Computed values

We ran GGA-PBEsol on NaLaHf2O6 in Fm-3m, No. 225 and found that its cell volume V (Z = 4) is 532.9 Å³.

When TiTaNb2 in Fm-3m, No. 225 is calculated with r²SCAN, the cell volume V (16 atoms) is 284.0 Å³ and the volume per atom is 17.75 Å³.